MoW2S9 (Cmmm); GGA-PBEsol; cell volume V: 654.5 Å³; number of formula units Z: 2